1. Fe2HPO3F2 (Pnma, #62): r2SCAN+U VB1–VB2 splitting in the spin channel of the VBM 0.00 eV
2. NaFeNbSe3 (P21/m): r2SCAN VB1–VB2 splitting in the spin channel of the VBM 0.04 eV